1. amorphous 44.5Al$_2$O$_3$–29.7SiO$_2$–11.7Lu$_2$O$_3$–14.1BaO (mol%): r2SCAN with HSE06's shift (remark: a learned potential made the glass) calculated Tauc gap 5.837 eV, refractive index at 633 nm 1.674
2. InCrBr$_3$ (indium chromium bromide) (space group #14): r2SCAN+U+rVV10 elastic constant (C46) 2.3 GPa
3. CaAg$_2$O$_4$ (calcium silver oxide) (space group #88), substitutional N on the O site, in equilibrium with the phases into which the crystal would decompose: r2SCAN with HSE06 band edges formation energy with Fermi level in mid gap 4.31 eV
4. intermetallic Sc$_2$NiIr (space group #123): r2SCAN meta-GGA interband ε2 (3 eV) 8.9, interband ε2 (5 eV) 13
5. V$_2$Au$_3$Sb$_4$ (vanadium gold antimonide) (space group #194): r2SCAN meta-GGA mean Bader charge (V) 0.94 e, mean Bader charge (Au) -0.50 e, mean Bader charge (Sb) -0.10 e
6. RbPuSe$_4$ (rubidium plutonium selenide) (space group #125): r2SCAN+rVV10 mean Bader basin volume (Rb) 28.8 Å³, mean Bader basin volume (Pu) 20.6 Å³, mean Bader basin volume (Se) 30.4 Å³
7. intermetallic CaZn$_3$Ga$_2$ (space group #12): r2SCAN meta-GGA interband ε2 (0.5 eV) 62, interband ε2 (0.75 eV) 41, interband ε2 (1 eV) 36, interband ε2 (1.25 eV) 35, interband ε2 (1.5 eV) 27, interband ε2 (2 eV) 23
8. BiOSe (space group #139): GW (G0W0 from r2SCAN) calculated least direct gap 1.28 eV, quasiparticle weight at valence top 0.76, quasiparticle weight at conduction bottom 0.80, calculated band gap with spin-orbit coupling 0.93 eV, calculated least direct gap with spin-orbit coupling 1.05 eV
9. Mg2GeO4 (space group Pnma), Cl on O's site, site 8d at 0.16 0.52 0.27, in the growth that favours it most: r2SCAN with HSE06 band edges formation energy with Fermi level at valence band top (charge +1) -1.44 eV, formation energy with Fermi level at valence band top (charge 0) 3.18 eV, formation energy with Fermi level at valence band top (charge -1) 7.58 eV
10. Nb6CuGa (space group Pm-3): r2SCAN meta-GGA nearest neighbours (Nb–Nb) 2.53 Å, nearest neighbours (Nb–Cu) 2.86 Å, nearest neighbours (Nb–Ga) 2.88 Å
11. BaPdGe (barium palladium germanide) (space group #198): HSE06 hybrid DFT (remark: doubtful: it includes the strain energy of another functional's geometry) formation energy -0.85 eV/atom
12. Ta$_2$GaC(0001) [P6$_3$/mmc]/CuAl$_2$(110) [I4/mcm] interface: r2SCAN+rVV10 work of separation 3.84 J/m², shortest distance across 2.65 Å, contact potential 0.528 eV
13. HT-LCO: HSE06 hybrid DFT calculated band gap 4.24 eV
14. intermetallic Zr$_3$PdCu$_2$Al$_3$ (space group #157), neutral Zr-on-Cu antisite, 27-atom cell: HSE06 hybrid DFT density of states within about 0.4 eV of the Fermi level 0.468 states/eV per atom
15. intermetallic NiCuGaAl (space group #216): r2SCAN meta-GGA mean Bader basin volume (Ni) 15.5 Å³, mean Bader basin volume (Cu) 14.0 Å³, mean Bader basin volume (Ga) 13.1 Å³, mean Bader basin volume (Al) 6.7 Å³
16. intermetallic CoNiIr$_2$ (space group #12): r2SCAN meta-GGA interband ε2 (0.5 eV) 105, interband ε2 (0.75 eV) 87, interband ε2 (1 eV) 58, interband ε2 (1.25 eV) 47, interband ε2 (1.5 eV) 41, interband ε2 (2 eV) 26
17. NpRh$_2$Ge$_2$ (neptunium rhodium germanide) (space group #139), (100) face, 6.1 Å film: r2SCAN meta-GGA (remark: doubtful: the cell isn't fully relaxed) calculated band gap 0.00 eV
18. a-Sb$_{31}$As$_{13}$Se$_{56}$: r2SCAN+rVV10 (remark: a learned potential made the glass) density 5.07 g/cm³
19. intermetallic Sm$_3$Ru(100) (space group #62), terminated by 2 Sm over Ru: r2SCAN meta-GGA surface energy 1.05 J/m2
20. Li$_5$Ni$_3$Mn$_2$O$_{10}$ (lithium nickel manganese oxide) (space group #2): r2SCAN+U field gradient Vzz (Mn) -2.05 ×10²¹ V/m², field gradient's asymmetry (Mn) 0.47, quadrupole coupling size (Mn) 16.4 MHz, highest NQR line (Mn) 4.73 MHz
21. AlP$_3$ (aluminum phosphide), film with its surfaces parallel to the (10$\bar{1}$1) planes, about 10 Å thick, with Ge for the outermost Al: DFT-LDA work function 4.61 eV
22. Nb$_2$SiC (space group #194): DFT-LDA density of states within about 0.2 eV of the Fermi level 0.356 states/eV per atom
23. BaPtSn (space group P-6m2): LAK volume 31.6 Å³/atom
24. Cs2TlZn3F12 (space group R-3m): r2SCAN meta-GGA formation energy -2.48 eV/atom